Simulation summary

formula	symmetry	case	theory	remark	result
La3PS6	Cmc21, orthorhombic	-	r2SCAN+rVV10	-	energy above the convex hull 111 meV/atom; atomization energy per atom 5.36 eV atom⁻¹; mass per unit volume 3.95 g/cm3
a-GeTeSe (atomic ratio Ge:Te:Se = 20:32:48)	-	-	r2SCAN+rVV10	a learned potential made the glass; this method failed its lab check; its conductivities tend to be low	Allen-Feldman thermal conductivity at 600 K 0.128 W/m·K
AlV4C2As	P-6m2, hexagonal	-	r²SCAN	-	R(450 nm) 46 %; R(550 nm) 51 %; R(633 nm) 52 %; R(650 nm) 52 %
B2 CuPd	Pm-3m, cubic	calculated at 300 K	r²SCAN	metallic, and in good metals electrons carry most of the heat; the lattice part leaves out scattering by electrons, so may be too high	electronic part of the thermal conductivity at 300 K derived from the electrical resistivity via the W–F law 200 W/m·K; κph 6.6 W/m·K; lattice thermal conductivity without isotope scattering 6.7 W/m·K; lattice thermal conductivity at a grain size of 100 nm 5.7 W/m·K; lattice component of thermal diffusivity 2.2 mm²/s; CV 2.98 MJ/(m³ K); heat-capacity-weighted anharmonic linewidth-to-frequency ratio in percent 3.3